compound; space group; method; result
In₂Sb₂TeZn; P3m1; r2SCAN+rVV10; net spin moment 0.00 μ_B/atom
LiSbSr; Pnma; HSE06 with spin–orbit coupling; "intrinsic S at T = 600 K (DOS scattering model) 495 μV/K; intrinsic S at T = 900 K (DOS scattering model) 343 μV/K"